{"compound": "ordered Cd₀.₂₅Hg₀.₇₅Se₀.₂₅S₀.₂₅Te₀.₅", "space_group": "Cm, no. 8", "method": "MACE-MPA-0 (machine-learned potential)", "conventional cell volume [Å³]": 525.0, "number of atoms in the cell": 16}
{"compound": "Ti₂Ag", "space_group": "P6₃/mmc, no. 194", "method": "LDA", "remark": "doubtful", "unit cell volume (6 atoms) [Å³]": 96.45}
{"compound": "SmYO2Br2", "space_group": "P4mm", "method": "r2SCAN+rVV10", "unit cell volume [Å³]": 122.3, "number of atoms in the cell": 6}
{"compound": "Li₆SrIr₃", "space_group": "P6̄2m, no. 189", "method": "r²SCAN", "unit cell volume [Å³]": 200.0, "number of formula units Z": 1}
{"compound": "Pb₂BiNbO₆", "space_group": "Amm2, no. 38", "method": "r²SCAN", "cell volume V (Z = 2) [Å³]": 340.0}
{"compound": "Mo₆RhNi", "space_group": "Pm3̄, no. 200", "method": "MS1", "conventional cell volume [Å³]": 117.7, "number of atoms in the cell": 8}
{"compound": "Ag₂CdSiS₃Te", "space_group": "Pc, no. 7", "method": "r²SCAN", "unit cell volume (16 atoms) [Å³]": 396.7, "volume per atom [Å³]": 24.79}
{"compound": "HfNi₄Li", "space_group": "F4̄3m, no. 216", "method": "LDA", "cell volume V (Z = 4) [Å³]": 284.9, "volume per atom [Å³]": 11.87}
{"compound": "InGaN₂", "space_group": "I4̄2d, no. 122", "method": "PBEsol", "cell volume V [Å³]": 211.9, "number of formula units Z": 4, "volume per atom [Å³]": 13.24}
{"compound": "MgCdSn₂O₆", "space_group": "Pmc2₁, no. 26", "method": "SevenNet-0 (machine-learned potential)", "conventional cell volume [Å³]": 241.8, "number of formula units Z": 2}
{"compound": "Na2SrGeSe4", "space_group": "I-42m", "method": "r2SCAN+rVV10", "volume of the conventional unit cell (16 atoms) [Å³]": 431.4, "volume per atom [Å³]": 26.96}
{"compound": "t-Te", "method": "MACE-MPA-0 (machine-learned potential)", "remark": "doubtful: it relaxed to a cell whose proportions differ from the given one's by over 8%", "cell volume (3 atoms) [Å³]": 97.91, "volume per atom [Å³]": 32.64}
{"compound": "CrGe₂", "space_group": "I4/mmm, no. 139", "method": "LDA", "volume of the unit cell (Z = 2) [Å³]": 78.19}
{"compound": "Hf4AuZn", "space_group": "Cmmm", "method": "PBEsol", "unit-cell volume (12 atoms) [Å³]": 234.0}
{"compound": "Sr₂BiSbO₆", "space_group": "C2/m, no. 12", "method": "LAK", "cell volume V (Z = 2) [Å³]": 301.5}
{"compound": "orthorhombic I", "method": "PBE+D3", "cell volume V (8 atoms) [Å³]": 317.8, "volume per atom [Å³]": 39.73}
{"compound": "Ba₂LaRuO₆", "space_group": "C2/m, no. 12", "method": "MACE-MPA-0 (machine-learned potential)", "volume of the conventional unit cell [Å³]": 322.3, "number of formula units Z": 2}
{"compound": "CdSnO₂", "space_group": "P2₁/m, no. 11", "method": "r²SCAN", "cell volume V [Å³]": 260.4, "number of formula units Z": 4}
{"compound": "InAl₄As₂Sb₃", "space_group": "Cm, no. 8", "method": "r²SCAN", "volume of the unit cell [Å³]": 552.3, "number of formula units Z": 2}
{"compound": "ordered InP₀.₅As₀.₅", "space_group": "Pmn2₁, no. 31", "method": "GFN1-xTB (tight binding)", "unit cell volume [Å³]": 218.0, "number of atoms in the cell": 8, "volume per atom [Å³]": 27.25}
{"compound": "CoFeAlS₄", "space_group": "P4₁22, no. 91", "method": "r²SCAN", "cell volume (Z = 4) [Å³]": 465.6}
{"compound": "YPt3Al2", "space_group": "P63/mmc", "method": "r²SCAN", "unit cell volume (Z = 2) [Å³]": 205.1}
{"compound": "Mn₂Fe₅Zn", "space_group": "I4/mmm, no. 139", "method": "PBEsol", "remark": "doubtful", "unit cell volume [Å³]": 173.3, "number of formula units Z": 2}
{"compound": "MgAc4HgGe2", "space_group": "R-3m", "method": "PBEsol", "unit-cell volume (hexagonal axes) [Å³]": 721.2, "number of atoms in the cell": 24}
{"compound": "α-NiS", "space_group": "P63/mmc", "method": "LDA", "unit cell volume [Å³]": 49.33, "number of formula units Z": 2}
{"compound": "Y₂RuIrGa₂", "space_group": "P2₁/m, no. 11", "method": "PBE", "conventional cell volume (12 atoms) [Å³]": 231.0}
{"compound": "Ca₃Tl₂Pb", "space_group": "Cmmm, no. 65", "method": "r²SCAN", "cell volume V (12 atoms) [Å³]": 349.7}
{"compound": "BaMg₂Bi₂", "space_group": "P3̄m1, no. 164", "method": "r2SCANh", "unit cell volume [Å³]": 170.9, "number of formula units Z": 1}
{"compound": "Hf₁₅MoC₁₆", "space_group": "Im3̄m, no. 229", "method": "r²SCAN", "unit cell volume (64 atoms) [Å³]": 788.5, "volume per atom [Å³]": 12.32}
{"compound": "LuAgTe₂", "space_group": "P4̄2₁m, no. 113", "method": "HSE06", "volume of the conventional unit cell [Å³]": 231.1, "number of formula units Z": 2}
{"compound": "Cs₂K₄Be₂O₅", "space_group": "C2/m, no. 12", "method": "r²SCAN", "unit-cell volume (26 atoms) [Å³]": 477.6}
{"compound": "ordered CdSe₀.₂₅S₀.₅Te₀.₂₅", "space_group": "Cm, no. 8", "method": "r²SCAN", "unit cell volume [Å³]": 457.2, "number of atoms in the cell": 16}